Calculated properties

Task: estimate the HSE06 result for Ti3Pd2PtIn3 in P-62m.
Answer: volume of the unit cell (9 atoms) 157.9 Å³

Q: What does PBEsol give for tetragonal palladium(II) oxide?
A: The volume of the unit cell (4 atoms) is 49.70 Å³.

Q: What does r2SCAN+rVV10 give for Ga2SeS in Pnma?
A: The volume of the unit cell (16 atoms) is 371.2 Å³ and the volume per atom is 23.20 Å³.

Task: estimate the r2SCAN+rVV10 result for Cs2PbBi in Pbcm.
Answer: volume of the unit cell 720.3 Å³ and number of atoms in the cell 16

Q: What does HSE12s give for LiInMn2Sn2 in Imma?
A: The volume of the unit cell is 558.5 Å³ and the number of atoms in the cell is 24.

Q: What does PBEsol give for Cs4MgCdSi2 in C2/m?
A: The volume of the unit cell is 628.8 Å³ and the number of formula units Z is 2.

Q: What does PBE give for MgHg3S4 in Amm2 (remark: doubtful)?
A: The volume of the unit cell (16 atoms) is 413.6 Å³ and the volume per atom is 25.85 Å³.

Task: estimate the PET-MAD-S 1.6+D3(BJ) (machine-learned potential) result for Mo2Se3Te in P3m1.
Answer: volume of the unit cell 131.0 Å³ and number of formula units Z 1

Task: estimate the r2SCAN+rVV10 result for PbGeS2 in R3m.
Answer: volume of the unit cell (hexagonal axes, Z = 3) 275.5 Å³

Q: What does PBEsol give for BaO3 in Aea2?
A: The volume of the unit cell is 261.8 Å³, the number of formula units Z is 4 and the volume per atom is 16.36 Å³.

Q: What does r2SCAN give for ZrAl in P4/mmm?
A: The volume of the unit cell is 38.44 Å³, the number of atoms in the cell is 2 and the volume per atom is 19.22 Å³.

Task: estimate the PET-OMat-S (machine-learned potential) result for Ta7NbC8 in C2/m.
Answer: volume of the unit cell 360.0 Å³ and number of formula units Z 2

Q: What does rev-vdW-DF2 give for ZrHf2SeS5 in Cm?
A: The volume of the unit cell (Z = 2) is 407.7 Å³.

Task: estimate the r2SCAN+rVV10 result for Na2TiSe2S in Pmmn.
Answer: volume of the unit cell 267.2 Å³ and number of atoms in the cell 12

Task: estimate the PET-OMat-S (machine-learned potential) result for PtNiCu3 in P3m1.
Answer: volume of the unit cell 68.64 Å³ and number of formula units Z 1

Q: What does r2SCAN give for Li5Zn2GaN4 in I-4?
A: The volume of the unit cell (24 atoms) is 224.6 Å³.

Q: What does PBEsol give for Al3PBi2 in P4/mmm?
A: The volume of the unit cell (6 atoms) is 126.8 Å³.

Q: What does r2SCAN give for InGaNAs in Pmn21?
A: The volume of the unit cell is 149.8 Å³ and the number of atoms in the cell is 8.

Q: What does AM05 give for D022 niobium trialuminide in I4/mmm?
A: The volume of the unit cell (Z = 2) is 124.6 Å³.

Task: estimate the PBEsol result for Zr3GeO8 in I-42m.
Answer: volume of the unit cell 261.0 Å³ and number of formula units Z 2

Task: estimate the r2SCAN+U result for orthorhombic perovskite lanthanum chromite.
Answer: volume of the unit cell (20 atoms) 235.8 Å³

Task: estimate the r2SCAN result for LuB2C4 in Pm.
Answer: volume of the unit cell (7 atoms) 67.90 Å³

Q: What does MACE-MPA-0 (machine-learned potential) give for Rh6NiCu in C2/m?
A: The volume of the unit cell (16 atoms) is 217.0 Å³.

Task: estimate the HSE06 result for Cs2InBiI6 in Fm-3m.
Answer: volume of the unit cell 2022 Å³ and number of formula units Z 4